First-principles data

crystal  space group  functional  result
La2MgCBi  P4/mmm  r2SCAN+rVV10  plasma frequency 3.44 eV; RMS Fermi velocity 5.60 ×10⁵ m/s; electrical resistivity times electron MFP 23.6 ×10⁻¹⁶ Ω m²; lowest free-carrier plasma energy 3.10 eV; Drude plasma energy (maximum over directions) 4.04 eV; resistivity scaling figure of merit ρλ for the best axis 18.3 ×10⁻¹⁶ Ω m²
BaAg2GaSn  P4/nmm  r²SCAN  plasma frequency 4.39 eV; RMS Fermi velocity 5.74 ×10⁵ m/s; electrical resistivity times electron MFP 18.1 ×10⁻¹⁶ Ω m²; lowest free-carrier plasma energy 1.60 eV; Drude plasma energy (maximum over directions) 5.25 eV; resistivity scaling figure of merit ρλ for the best axis 12.9 ×10⁻¹⁶ Ω m²
intermetallic Pt4AgZn8  Pmm2, No. 25  r²SCAN  plasma frequency 5.69 eV; RMS Fermi velocity 8.83 ×10⁵ m/s; electrical resistivity times electron MFP 14.1 ×10⁻¹⁶ Ω m²; lowest free-carrier plasma energy 4.45 eV; Drude plasma energy (maximum over directions) 7.06 eV; resistivity scaling figure of merit ρλ for the best axis 9.57 ×10⁻¹⁶ Ω m²
Sr2PdPt3Si4  P-4m2  r²SCAN  plasma frequency 4.68 eV; RMS Fermi velocity 6.05 ×10⁵ m/s; electrical resistivity times electron MFP 14.0 ×10⁻¹⁶ Ω m²; lowest free-carrier plasma energy 2.90 eV; Drude plasma energy (maximum over directions) 5.35 eV; resistivity scaling figure of merit ρλ for the best axis 10.4 ×10⁻¹⁶ Ω m²
manganese tantalum sulfide MnTaS4  P2/m, No. 10  r2SCAN+rVV10  plasma frequency 2.26 eV; RMS Fermi velocity 3.70 ×10⁵ m/s; electrical resistivity times electron MFP 38.4 ×10⁻¹⁶ Ω m²; lowest free-carrier plasma energy 1.04 eV; Drude plasma energy (maximum over directions) 2.97 eV; resistivity scaling figure of merit ρλ for the best axis 22.8 ×10⁻¹⁶ Ω m²
intermetallic HfZrPt  P4/mmm, No. 123  r²SCAN  plasma frequency 4.99 eV; RMS Fermi velocity 6.38 ×10⁵ m/s; electrical resistivity times electron MFP 12.9 ×10⁻¹⁶ Ω m²; lowest free-carrier plasma energy 4.46 eV; Drude plasma energy (maximum over directions) 5.23 eV; resistivity scaling figure of merit ρλ for the best axis 11.8 ×10⁻¹⁶ Ω m²
titanium antimonide Ti10Sb7  P-31m, No. 162  r²SCAN  plasma frequency 1.85 eV; RMS Fermi velocity 1.83 ×10⁵ m/s; electrical resistivity times electron MFP 29.4 ×10⁻¹⁶ Ω m²; lowest free-carrier plasma energy 1.81 eV; Drude plasma energy (maximum over directions) 1.94 eV; resistivity scaling figure of merit ρλ for the best axis 29.1 ×10⁻¹⁶ Ω m²
Ni5ZnAl6  Cmmm  r²SCAN  plasma frequency 5.90 eV; RMS Fermi velocity 7.44 ×10⁵ m/s; electrical resistivity times electron MFP 11.0 ×10⁻¹⁶ Ω m²; lowest free-carrier plasma energy 5.55 eV; Drude plasma energy (maximum over directions) 6.21 eV; resistivity scaling figure of merit ρλ for the best axis 10.0 ×10⁻¹⁶ Ω m²
copper magnesium indium fluoride CuMgInF6  P42nm, No. 102  r²SCAN  plasma frequency 0.57 eV; RMS Fermi velocity 1.35 ×10⁵ m/s; electrical resistivity times electron MFP 333 ×10⁻¹⁶ Ω m²; lowest free-carrier plasma energy 0.55 eV; Drude plasma energy (maximum over directions) 0.59 eV; resistivity scaling figure of merit ρλ for the best axis 291 ×10⁻¹⁶ Ω m²
lithium ruthenium oxide LiRu2O4  Pnma, No. 62  r²SCAN  plasma frequency 2.05 eV; RMS Fermi velocity 2.21 ×10⁵ m/s; electrical resistivity times electron MFP 30.1 ×10⁻¹⁶ Ω m²; lowest free-carrier plasma energy 0.50 eV; Drude plasma energy (maximum over directions) 3.35 eV; resistivity scaling figure of merit ρλ for the best axis 12.2 ×10⁻¹⁶ Ω m²
LaNi2AsN  Cmcm  r²SCAN  plasma frequency 3.07 eV; RMS Fermi velocity 2.70 ×10⁵ m/s; electrical resistivity times electron MFP 15.4 ×10⁻¹⁶ Ω m²; lowest free-carrier plasma energy 2.57 eV; Drude plasma energy (maximum over directions) 3.33 eV; resistivity scaling figure of merit ρλ for the best axis 13.0 ×10⁻¹⁶ Ω m²
intermetallic CaRuPd2Ga4  R-3m, No. 166  r²SCAN  plasma frequency 4.16 eV; RMS Fermi velocity 6.27 ×10⁵ m/s; electrical resistivity times electron MFP 19.1 ×10⁻¹⁶ Ω m²; lowest free-carrier plasma energy 2.08 eV; Drude plasma energy (maximum over directions) 4.87 eV; resistivity scaling figure of merit ρλ for the best axis 14.3 ×10⁻¹⁶ Ω m²
intermetallic MgZrPdCu  F-43m, No. 216  r²SCAN  plasma frequency 4.99 eV; RMS Fermi velocity 4.65 ×10⁵ m/s; electrical resistivity times electron MFP 9.79 ×10⁻¹⁶ Ω m²
Ca3MnGa3Ge2  P-62m  r²SCAN  plasma frequency 2.54 eV; RMS Fermi velocity 4.17 ×10⁵ m/s; electrical resistivity times electron MFP 36.5 ×10⁻¹⁶ Ω m²; lowest free-carrier plasma energy 1.87 eV; Drude plasma energy (maximum over directions) 2.81 eV; resistivity scaling figure of merit ρλ for the best axis 30.7 ×10⁻¹⁶ Ω m²
intermetallic MgZn2Ga8  C2/m, No. 12  r²SCAN  plasma frequency 8.53 eV; RMS Fermi velocity 11.9 ×10⁵ m/s; electrical resistivity times electron MFP 8.44 ×10⁻¹⁶ Ω m²; lowest free-carrier plasma energy 7.99 eV; Drude plasma energy (maximum over directions) 9.03 eV; resistivity scaling figure of merit ρλ for the best axis 7.81 ×10⁻¹⁶ Ω m²
La6Sb3TeSe2  C2/m, No. 12  r2SCAN+rVV10  plasma frequency 3.38 eV; RMS Fermi velocity 5.85 ×10⁵ m/s; electrical resistivity times electron MFP 26.3 ×10⁻¹⁶ Ω m²; lowest free-carrier plasma energy 3.16 eV; Drude plasma energy (maximum over directions) 3.71 eV; resistivity scaling figure of merit ρλ for the best axis 22.6 ×10⁻¹⁶ Ω m²
intermetallic ScAgZnSn  Pmmm, No. 47  r²SCAN  plasma frequency 5.70 eV; RMS Fermi velocity 7.11 ×10⁵ m/s; electrical resistivity times electron MFP 11.5 ×10⁻¹⁶ Ω m²; lowest free-carrier plasma energy 5.42 eV; Drude plasma energy (maximum over directions) 6.01 eV; resistivity scaling figure of merit ρλ for the best axis 9.87 ×10⁻¹⁶ Ω m²
intermetallic Y3Ni7Zn2  R-3m, No. 166  r²SCAN  plasma frequency 2.87 eV; RMS Fermi velocity 3.04 ×10⁵ m/s; electrical resistivity times electron MFP 19.4 ×10⁻¹⁶ Ω m²; lowest free-carrier plasma energy 2.24 eV; Drude plasma energy (maximum over directions) 3.83 eV; resistivity scaling figure of merit ρλ for the best axis 11.6 ×10⁻¹⁶ Ω m²
RhIr2Al8  Immm  r²SCAN  plasma frequency 3.62 eV; RMS Fermi velocity 5.90 ×10⁵ m/s; electrical resistivity times electron MFP 24.1 ×10⁻¹⁶ Ω m²; lowest free-carrier plasma energy 2.99 eV; Drude plasma energy (maximum over directions) 4.50 eV; resistivity scaling figure of merit ρλ for the best axis 17.2 ×10⁻¹⁶ Ω m²
intermetallic Sr2CaGa  P4/mmm, No. 123  r²SCAN  plasma frequency 3.29 eV; RMS Fermi velocity 4.48 ×10⁵ m/s; electrical resistivity times electron MFP 23.0 ×10⁻¹⁶ Ω m²; lowest free-carrier plasma energy 3.17 eV; Drude plasma energy (maximum over directions) 3.53 eV; resistivity scaling figure of merit ρλ for the best axis 20.1 ×10⁻¹⁶ Ω m²
intermetallic Au3Zn4Ga  P4/mmm, No. 123  r²SCAN  plasma frequency 7.36 eV; RMS Fermi velocity 11.7 ×10⁵ m/s; electrical resistivity times electron MFP 11.2 ×10⁻¹⁶ Ω m²; lowest free-carrier plasma energy 5.93 eV; Drude plasma energy (maximum over directions) 7.98 eV; resistivity scaling figure of merit ρλ for the best axis 9.84 ×10⁻¹⁶ Ω m²
intermetallic Y3NiPt2In3  P-62m, No. 189  r²SCAN  plasma frequency 3.92 eV; RMS Fermi velocity 3.81 ×10⁵ m/s; electrical resistivity times electron MFP 14.8 ×10⁻¹⁶ Ω m²; lowest free-carrier plasma energy 3.05 eV; Drude plasma energy (maximum over directions) 5.24 eV; resistivity scaling figure of merit ρλ for the best axis 9.36 ×10⁻¹⁶ Ω m²
Ta3TiC2As2  P3m1, No. 156  r²SCAN  plasma frequency 4.23 eV; RMS Fermi velocity 6.18 ×10⁵ m/s; electrical resistivity times electron MFP 17.7 ×10⁻¹⁶ Ω m²; lowest free-carrier plasma energy 4.05 eV; Drude plasma energy (maximum over directions) 4.57 eV; resistivity scaling figure of merit ρλ for the best axis 15.4 ×10⁻¹⁶ Ω m²
intermetallic Ba3Mg4Au4  I-43m, No. 217  r²SCAN  plasma frequency 3.56 eV; RMS Fermi velocity 4.52 ×10⁵ m/s; electrical resistivity times electron MFP 19.5 ×10⁻¹⁶ Ω m²